Computed values

At the r2SCAN meta-GGA level, Gd₃Ni₆In₂ (310) [Im3̄m] shows a WF of 3.6 eV.

According to r2SCAN + spin-orbit coupling, electrons in BaSi6ON8 [Imm2] has a S at carrier concentration 1e+18 cm⁻³ and T = 900 K of -760 μV K⁻¹, a S at carrier concentration 1e+19 cm⁻³ and T = 900 K of -562 μV K⁻¹, a S at carrier concentration 1e+20 cm⁻³ and T = 900 K of -364 μV K⁻¹ and a S at carrier concentration 1e+21 cm⁻³ and T = 900 K of -172 μV K⁻¹.